Computed values

Mn2Mo2Fe in P4/n, 2 + 2 superlattice by r²SCAN → magnetic moment 1.21 μB/atom
Mg2ZnGa in P21/m by r²SCAN → minimum Zn–Ga interatomic distance 2.57 Å, minimum Mg–Ga interatomic distance 2.77 Å, minimum Mg–Zn interatomic distance 2.77 Å
FeSiP6 in C2/m, 57Fe Mössbauer spectrum by r²SCAN → δIS (Fe, rel. to α-Fe) 0.05 mm/s, quadrupole splitting (QS) at the Fe site 0.35 mm/s, principal component of the electric field gradient at the iron site 1.94 ×10²¹ V/m², iron electric field gradient (EFG) asymmetry parameter 0.78
lithium tetraiodoaluminate in I4̄, tetragonal, -1.5% biaxial strain in the (100) plane by WC → strain-induced change in total energy 0.686 meV atom⁻¹, mean biaxial stress (tension positive) -0.177 GPa
Ce3Ni2Sn7 in Cmmm by r²SCAN → width of the energy range where the principal components of Re ε differ in sign 0.00 eV, average interband ε₂ between 800 and 2500 nm 43
LiZr3In4 in P4/mmm by r²SCAN → Zr 4d contribution to N(EF) in states per eV per Zr atom 0.92, In 5s contribution to N(EF) in states per eV per In atom 0.030, In 5p contribution to N(EF) in states per eV per In atom 0.21
B2 CoFe in Pm3̄m, cubic, at 300 K by r²SCAN (remark: metallic, and in good metals electrons carry most of the heat; the lattice part leaves out scattering by electrons, so may be too high) → κe at 300 K (Wiedemann–Franz, PBEsol) 310 W m-1 K-1, lattice thermal conductivity 110 W m-1 K-1, phonon thermal conductivity of the isotopically pure crystal 110 W m-1 K-1, polycrystalline lattice thermal conductivity (100 nm grain size) 60 W m-1 K-1, lattice thermal diffusivity αL 33 mm²/s, volumetric heat capacity at constant volume 3.26 MJ/(m³ K), heat-capacity-weighted anharmonic phonon linewidth as a percentage of frequency 0.19
RbMnC₃N₃ in P2₁/c, monoclinic by r²SCAN → E_hull 114 meV atom⁻¹, energy of cohesion 5.36 eV per atom, ρ_calc 2.71 g/cm³
Nb₅C₂ in C2/c, monoclinic by r²SCAN → absorption cross section per unit volume of a small sphere in water from 400 to 700 nm 12 μm²/μm³, absorption cross section per unit volume of a small sphere in water from 700 to 1350 nm 4.3 μm²/μm³
Y4Mg3Ag in P4/mmm by r²SCAN → atomic volume 26.7 Å³ per atom
P213 RhSi(100) on I23 Bi12GeO20(100) by r²SCAN+rVV10 → minimum atom–atom distance between film and substrate 1.68 Å, interface dipole 0.18 eV
junction between Zn₀.₃₁₂₅Cd₀.₆₈₇₅Se and Hg₀.₁₈₇₅Zn₀.₀₆₂₅Cd₀.₄₃₇₅Mg₀.₃₁₂₅S₀.₆₈₇₅Se₀.₃₁₂₅, (001) orientation, at the in-plane lattice constant of InP by HSE06+SOC → conduction band offset (Hg₀.₁₈₇₅Zn₀.₀₆₂₅Cd₀.₄₃₇₅Mg₀.₃₁₂₅S₀.₆₈₇₅Se₀.₃₁₂₅ relative to Zn₀.₃₁₂₅Cd₀.₆₈₇₅Se) -0.0210 eV, valence band offset (Zn₀.₃₁₂₅Cd₀.₆₈₇₅Se relative to Hg₀.₁₈₇₅Zn₀.₀₆₂₅Cd₀.₄₃₇₅Mg₀.₃₁₂₅S₀.₆₈₇₅Se₀.₃₁₂₅) 0.485 eV, calculated bandgap of Zn₀.₃₁₂₅Cd₀.₆₈₇₅Se 1.56 eV, calculated bandgap of Hg₀.₁₈₇₅Zn₀.₀₆₂₅Cd₀.₄₃₇₅Mg₀.₃₁₂₅S₀.₆₈₇₅Se₀.₃₁₂₅ 2.02 eV
Bi₄Mg₂CeBa₂ in C2/m, monoclinic by r²SCAN+rVV10 → minimum Mg–Bi interatomic distance 2.91 Å, minimum Ce–Bi interatomic distance 3.28 Å, minimum Ba–Bi interatomic distance 3.56 Å
Rh₆CaSi₃As in P6̄m2, hexagonal by r²SCAN → principal component of the electric field gradient at the calcium site -1.92 ×10²¹ V/m², calcium electric field gradient (EFG) asymmetry parameter 0.00, magnitude of the Ca quadrupole coupling constant 1.90 MHz, highest ν_NQR(Ca) 0.406 MHz, principal component of the electric field gradient at the silicon site 3.15 ×10²¹ V/m², silicon electric field gradient (EFG) asymmetry parameter 0.55
ZnCuRbSe₂ in Cmme, orthorhombic by r²SCAN+rVV10 → electron m* (∥ b) 0.25 mₑ, electron effective mass along the a axis 0.32 mₑ, electron effective mass along [001] 0.34 mₑ
Au₂Rb₆IBr₃ in C2, monoclinic by HSE06 (remark: doubtful) → hole conductivity effective mass (directional harmonic mean) 2.046 mₑ
Pt₂Mg₂Y in I4/mmm, tetragonal by r²SCAN → interband imaginary permittivity ε″ at 0.5 eV 64, interband imaginary permittivity ε″ at 0.75 eV 57, interband imaginary permittivity ε″ at 1 eV 27, interband imaginary permittivity ε″ at 1.25 eV 16, interband imaginary permittivity ε″ at 1.5 eV 12, interband imaginary permittivity ε″ at 2 eV 13
α-quartz SiO2 in P3221, N on O's site by the study of a defect (r²SCAN, along one configuration coordinate) → FWHM of the defect emission band at 300 K 0.85 eV, Huang-Rhys factor of the defect 12.2
KTlCl4 in I41/a by r²SCAN+rVV10 → bulk-to-shear modulus ratio 2.61, longitudinal elastic wave velocity (vl) 2.73 km/s, transverse speed of sound 1.37 km/s, average acoustic velocity 1.54 km/s, θ_Debye 148 K, minimum lattice contribution to the thermal conductivity 0.32 W m-1 K-1
sapphire (aluminum oxide), Hᵢ-La_Al complex by HSE06 (remark: the host may rearrange around La_Al–H_i(+3)) → net spin moment at charge +3 2 μ_B
Bi3NbO7 in P-1 by HSE06 → magnetic moment 0.00 μB/atom
Al₂CuPt₂MnTi₂ in P4̄m2, tetragonal by r²SCAN → minimum Cu–Al interatomic distance 2.64 Å, minimum Pt–Al interatomic distance 2.64 Å, minimum Ti–Pt interatomic distance 2.65 Å, minimum Ti–Mn interatomic distance 2.67 Å
RbInGe2Br8 in P-1 by r²SCAN+rVV10 → minimum Ge–Br interatomic distance 2.45 Å, minimum In–Br interatomic distance 2.54 Å, minimum Rb–Br interatomic distance 3.40 Å
CoLa₂F₈ in C2/m, monoclinic by r²SCAN+U → bulk elastic modulus 84 GPa